Calculated properties

Within r²SCAN with HSE06 band edges, a substitutional magnesium impurity at the aluminum site (Mg_{Al}) in alpha-AlAsO4 (remark: further charges may be stable) is found to have an emission linewidth at room temperature for electron capture by the 0 charge state of 0.78 eV.
Within r²SCAN+rVV10 with HSE06 band edges, Sb vacancy in stibnite Sb2S3 (space group Pnma) (site 4c at 0.03 0.25 0.17) is found to have an emission linewidth at room temperature for electron capture by the +2 charge state of 0.31 eV.
A substitutional nitrogen impurity at the oxygen site (N_{O}) in zircon-type ZrSiO4 was studied in r²SCAN with HSE06 band edges, where its emission linewidth at room temperature for electron capture by the 0 charge state equals 0.70 eV.
A substitutional magnesium impurity at the gallium site (Mg_{Ga}) in triclinic Ga3AlO6 (space group P-1) (Wyck. 2i, x/a = 0.08, y/b = 0.32, z/c = 0.19) was studied in r²SCAN with HSE06 band edges (remark: further charges may be stable), where its emission linewidth at room temperature for electron capture by the 0 charge state equals 0.70 eV.
Within r²SCAN with HSE06 band edges, a substitutional carbon impurity at the oxygen site (C_{O}) in orthorhombic Ga2O3 (space group Pbcn) (Wyckoff 8d, x = 0.15, y = 0.39, z = 0.4) (remark: further charges may be stable) is found to have a luminescence band width at room temperature for capture of a hole by the defect with charge 0 of 0.67 eV.
Within r²SCAN with HSE06 band edges, a substitutional fluorine impurity at the oxygen site (F_{O}) in huanzalaite (MgWO4) (4g (0.28, 0.39, 0.06)) (remark: further charges may be stable) is found to have a luminescence band width at room temperature for capture of a hole by the defect with charge 0 of 0.69 eV.
Within hybrid DFT (HSE06), selenium on the cadmium site (Se_{Cd}) in wurtzite CdSe is found to have an emission linewidth at room temperature for electron capture by the +1 charge state of 0.41 eV.
Within r²SCAN with HSE06 band edges, a fluorine vacancy defect (Vac_{F}) in tetragonal LiCaTmF6 (space group P4_2nm) (4c site (0.2, 0.2, 0.51)) (remark: further charges may be stable) is found to have a luminescence band width at room temperature for capture of a hole by the defect with charge 0 of 0.83 eV.
The sulfur self-interstitial (S_{i}) in tetragonal ZnGa2S4 (space group P-42m) was studied in r²SCAN with HSE06 band edges, where its emission linewidth at room temperature for electron capture by the +1 charge state equals 0.34 eV.
Within r²SCAN with HSE06 band edges, a strontium vacancy defect (Vac_{Sr}) in cubic Sr6SnO8 (space group Fm-3m) is found to have an emission linewidth at room temperature for electron capture by the -1 charge state of 0.61 eV.
A substitutional tin impurity at the antimony site (Sn_{Sb}) in monoclinic AgSbS2 (space group C2/c) was studied in r²SCAN with HSE06 band edges, where its emission linewidth at room temperature for electron capture by the 0 charge state equals 0.29 eV.
Within r²SCAN with HSE06 band edges, a substitutional tin impurity at the indium site (Sn_{In}) in orthorhombic AgBi2InS5 (space group Cmc2_1) is found to have a luminescence band width at room temperature for capture of a hole by the defect with charge -1 of 0.34 eV.